Computed values

crystal; symmetry; system; theory; remark; result; lab value
Rb2SnCl6; P-3m1, trigonal; -; r²SCAN; doubtful; hole mass (harmonic mean over directions) 1.738 m_e; -
Li2MgZrSeS3; Pm, monoclinic; -; GGA-PBEsol; -; "hole mass (harmonic mean over directions) 0.677 m_e; shear modulus (Hill average) 34.80 GPa; Young's modulus (Hill average) 86.04 GPa; Poisson's ratio (Hill average) 0.236; longitudinal speed of sound in a polycrystal 5.356 km/s"; -
CaZrSeO6; P312, trigonal; -; GGA-PBEsol; doubtful; hole mass (harmonic mean over directions) 5.943 m_e; -
CO2-III; Cmce; at 4 GPa; rev-vdW-DF2; -; hole mass (harmonic mean over directions) 2.210 m_e; -
Fr2KGaCl6; Fm-3m, cubic; -; AK13; doubtful; hole mass (harmonic mean over directions) 5.129 m_e; -
ordered SnS0.5Te0.25Se0.25; Pm, monoclinic; -; rVV10; -; "hole mass (harmonic mean over directions) 0.302 m_e; shear modulus (Hill average) 15.59 GPa; Young's modulus (Hill average) 39.32 GPa; highest zone-centre vibration of the computed cell 242.4 cm⁻¹; energy of mixing from Sn2STe and Sn2SSe in the Pmn21 structure 6.454 meV/atom; Poisson's ratio (Hill average) 0.261"; -
Au2CdSiSe3Te; Cm, monoclinic; -; LMBJ; -; hole mass (harmonic mean over directions) 0.603 m_e; -
LaPdP; F-43m, cubic; -; rSCAN; -; hole mass (harmonic mean over directions) 0.218 m_e; -
ordered Hf0.5Ti0.5S2; P-3m1, trigonal; periodic 1/1 multilayer; HSE06+D3; -; hole mass (harmonic mean over directions) 0.284 m_e; -
CdSiAsP; I212121; -; r²SCAN; -; "hole mass (harmonic mean over directions) 0.237 m_e; highest zone-centre vibration of the computed cell 461.0 cm⁻¹; energy of mixing from CdSiP2 and CdSiAs2 in the I-42d structure 6.296 meV/atom"; -
BaAgAlF6; P312, trigonal; at 3 GPa; GGA-PBEsol; doubtful; hole mass (harmonic mean over directions) 7.211 m_e; -
Zn2OS; Pmmn, orthorhombic; -; GGA-PBEsol; -; "hole mass (harmonic mean over directions) 0.560 m_e; highest zone-centre vibration of the computed cell 512.8 cm⁻¹"; -
C8H7BrO2; P-1, triclinic; -; GAM; doubtful; hole mass (harmonic mean over directions) 3.589 m_e; -
CdAl4P4Se; R3m, rhombohedral; -; optB86b-vdW; -; hole mass (harmonic mean over directions) 0.461 m_e; -
C8H18N2O4; C2/m, monoclinic; at 4 GPa; r2SCAN+D3(BJ); doubtful; hole mass (harmonic mean over directions) 1.845 m_e; -
SrLa2SnO6; R3, rhombohedral; (0001)-plane biaxial strain: +2%; r²SCAN; -; "hole mass (harmonic mean over directions) 1.578 m_e; energy relative to the unstrained cell 8.891 meV/atom; mean in-plane stress, positive in tension 4.621 GPa"; -
2H-WTe2; P63/mmc; at 3 GPa; TM; doubtful; hole mass (harmonic mean over directions) 1.162 m_e; -
Ga4Al3Sb2As5; Imm2, orthorhombic; -; LAK; -; hole mass (harmonic mean over directions) 0.209 m_e; -
CsK3Ac4Cl16; R-3m; -; GGA-PBEsol; doubtful; hole mass (harmonic mean over directions) 5.007 m_e; -
Ag2HgGeSSe3; Cm; -; r²SCAN; doubtful: the gap is so narrow that the bands may be inverted; hole mass (harmonic mean over directions) 0.236 m_e; -
SrZnOTe; Cmc21, orthorhombic; -; r²SCAN; -; hole mass (harmonic mean over directions) 0.388 m_e; -
CdZn5S4Te2; Cm, monoclinic; -; r²SCAN; doubtful; hole mass (harmonic mean over directions) 0.419 m_e; -
CdSiP2; I-42d; -0.8% uniaxial strain along [110]; vdW-DF-cx; -; hole mass (harmonic mean over directions) 0.275 m_e; unstrained CdSiP2 (chalcopyrite, I-42d): hole mass = 0.7 m_e
Cs2TiF4Cl2; C2/m, monoclinic; -; mBEEF; doubtful; hole mass (harmonic mean over directions) 4.298 m_e; -